{"formula": "TaW7", "sg": "P-4m2", "xc": "r2SCAN+SOC", "average DOS within approximately ±0.4 eV of the Fermi level [states/eV per atom]": 0.460}
{"formula": "211 MAX phase Nb2AlC", "case": "aluminum-site tungsten (WAl), substituted fraction x = 1/8", "xc": "DFT-HSE06", "average DOS within approximately ±0.4 eV of the Fermi level [states/eV per atom]": 0.330}
{"formula": "L12 VPd3", "case": "palladium-site tin (Sn_Pd), substituted fraction x = 1/24", "xc": "HSE03", "remark": "not the ground state", "average DOS within approximately ±0.4 eV of the Fermi level [states/eV per atom]": 0.295, "spin polarisation of the electronic states near the Fermi level [%]": 28.64, "largest local magnetic moment (spin contribution) [Bohr magnetons]": 2.051}
{"formula": "Ag9In2Bi", "sg": "P4/mmm", "case": "neutral interstitial carbon (C_i), 24-atom supercell", "xc": "DFT-HSE06", "average DOS within approximately ±0.4 eV of the Fermi level [states/eV per atom]": 0.237}
{"formula": "Nb3B2", "sg": "P4/mbm", "case": "Cd substituting for Nb (12-fold site), 1 in 18", "xc": "DFT-PBEsol", "average DOS within approximately ±0.4 eV of the Fermi level [states/eV per atom]": 0.341}
{"formula": "pentatantalum trisilicide (Ta5Si3)", "sg": "Fmmm", "xc": "MS-PBEl", "average DOS within approximately ±0.4 eV of the Fermi level [states/eV per atom]": 0.354}
{"formula": "Cr3WSb8", "sg": "P422", "case": "-3.6% (110) biaxial strain", "xc": "DFT (LDA)", "average DOS within approximately ±0.4 eV of the Fermi level [states/eV per atom]": 0.742, "spin polarisation of the electronic states near the Fermi level [%]": 23.16, "largest local magnetic moment (spin contribution) [Bohr magnetons]": 2.581}
{"formula": "tungsten(IV) oxide (WO2)", "sg": "Pbcn", "case": "at the lattice parameters of TiO2", "xc": "TASK", "average DOS within approximately ±0.4 eV of the Fermi level [states/eV per atom]": 0.231}
{"formula": "Ag2CuSbS4", "sg": "I-42m", "xc": "DFT-HSE06", "average DOS within approximately ±0.4 eV of the Fermi level [states/eV per atom]": 0.007}
{"formula": "Co3Cu4Ni", "sg": "Pm", "xc": "DFT-r2SCAN", "average DOS within approximately ±0.4 eV of the Fermi level [states/eV per atom]": 0.686, "spin polarisation of the electronic states near the Fermi level [%]": -58.82, "largest local magnetic moment (spin contribution) [Bohr magnetons]": 1.913}
{"formula": "ZrMo2SnTe8", "sg": "P2/m", "case": "at 4 GPa", "xc": "r2SCAN+rVV10", "average DOS within approximately ±0.4 eV of the Fermi level [states/eV per atom]": 0.565}
{"formula": "LiInMn2Sn2", "sg": "Imma", "xc": "DFT-PBEsol", "remark": "doubtful: two programs disagree under PBEsol", "average DOS within approximately ±0.4 eV of the Fermi level [states/eV per atom]": 0.606}
{"formula": "GeIn4STe6", "sg": "P-3m1", "case": "at the lattice parameters of GeSc4STe6", "xc": "r2SCAN+rVV10", "average DOS within approximately ±0.4 eV of the Fermi level [states/eV per atom]": 0.275}
{"formula": "Al6PSb5", "sg": "Pmmm", "xc": "WC", "average DOS within approximately ±0.4 eV of the Fermi level [states/eV per atom]": 0.475}
{"formula": "Ir2RhTe8", "sg": "P-1", "xc": "DFT-PBEsol", "average DOS within approximately ±0.4 eV of the Fermi level [states/eV per atom]": 0.338}
{"formula": "PtAu(10-10) surface", "sg": "P63/mmc", "case": "9.7-Å-thick slab", "xc": "DFT-PBEsol", "remark": "doubtful", "average DOS within approximately ±0.4 eV of the Fermi level [states/eV per atom]": 0.724}
{"formula": "USeTe", "sg": "Pnma", "xc": "DFT (LDA)", "average DOS within approximately ±0.4 eV of the Fermi level [states/eV per atom]": 2.224, "spin polarisation of the electronic states near the Fermi level [%]": 91.03, "largest local magnetic moment (spin contribution) [Bohr magnetons]": 1.897}
{"formula": "Cu10Au2In3Bi", "sg": "Pmmm", "case": "on the lattice of Pd10Au2In3Bi", "xc": "DFT-r2SCAN", "average DOS within approximately ±0.4 eV of the Fermi level [states/eV per atom]": 0.315}
{"formula": "AuCu2SiS4", "sg": "I-42m", "xc": "r2SCAN+SOC", "remark": "doubtful: the average over energy may be far from the value at the Fermi level itself, and can even change the other way", "average DOS within approximately ±0.4 eV of the Fermi level [states/eV per atom]": 0.495}
{"formula": "Sr2Pd4Sn3As", "sg": "P-4m2", "xc": "optPBE-vdW", "average DOS within approximately ±0.4 eV of the Fermi level [states/eV per atom]": 0.516}
{"formula": "Al2SnBi2", "sg": "I4/mmm", "xc": "vdW-DF-cx", "average DOS within approximately ±0.4 eV of the Fermi level [states/eV per atom]": 0.568}
{"formula": "Hf2Zr5NbN8", "sg": "P2/m", "xc": "MS-B86bl", "average DOS within approximately ±0.4 eV of the Fermi level [states/eV per atom]": 0.314}
{"formula": "PtCu", "sg": "Pmc21", "xc": "DFT-PBEsol", "average DOS within approximately ±0.4 eV of the Fermi level [states/eV per atom]": 0.723}
{"formula": "PdNi2Cd3", "sg": "P4/mmm", "xc": "r2SCAN+rVV10", "average DOS within approximately ±0.4 eV of the Fermi level [states/eV per atom]": 0.406}
{"formula": "Co26Pb", "sg": "Fm-3m", "xc": "DFT-PBEsol", "average DOS within approximately ±0.4 eV of the Fermi level [states/eV per atom]": 1.088, "spin polarisation of the electronic states near the Fermi level [%]": -59.65, "largest local magnetic moment (spin contribution) [Bohr magnetons]": 1.704}
{"formula": "LaCu4Al8", "sg": "Immm", "xc": "SCAN+rVV10", "average DOS within approximately ±0.4 eV of the Fermi level [states/eV per atom]": 0.281}
{"formula": "UWB4", "sg": "Cmmm", "xc": "DFT-HSE06", "average DOS within approximately ±0.4 eV of the Fermi level [states/eV per atom]": 0.241, "spin polarisation of the electronic states near the Fermi level [%]": -8.36}
{"formula": "Ag3As2O8", "sg": "P-1", "case": "neutral oxygen vacancy (VO) (site 4 of 4), 26-atom supercell", "xc": "DFT-PBEsol", "average DOS within approximately ±0.4 eV of the Fermi level [states/eV per atom]": 0.321}
{"formula": "Ca4Co8Ga11Ge", "sg": "Imm2", "xc": "HSE12", "average DOS within approximately ±0.4 eV of the Fermi level [states/eV per atom]": 0.334}
{"formula": "HfMo6P4", "sg": "P-6m2", "case": "under an applied pressure of 6 GPa", "xc": "DFT-PBEsol", "average DOS within approximately ±0.4 eV of the Fermi level [states/eV per atom]": 0.644}
{"formula": "Fe6Co5Pd", "sg": "P-3m1", "case": "cobalt-site gold (AuCo) (site 3 of 3), substituted fraction x = 1/15", "xc": "DFT-r2SCAN", "average DOS within approximately ±0.4 eV of the Fermi level [states/eV per atom]": 0.650, "spin polarisation of the electronic states near the Fermi level [%]": -57.70, "M_tot per cell [Bohr magnetons]": 81.69, "largest local magnetic moment (spin contribution) [Bohr magnetons]": 3.172}
{"formula": "B5Al2Sb7", "sg": "I-4m2", "xc": "DFT-PBEsol", "average DOS within approximately ±0.4 eV of the Fermi level [states/eV per atom]": 0.080}